First-principles data

CaMgP in I4/mmm was studied in DFT (LDA), where its elastic stiffness c44 equals 44.66 GPa, its Hill-averaged Poisson ratio equals 0.191, its longitudinal sound velocity v_l (polycrystalline) equals 7.015 km/s, its polycrystalline transverse sound velocity equals 4.337 km/s and its Debye temperature from elastic constants equals 525.1 K.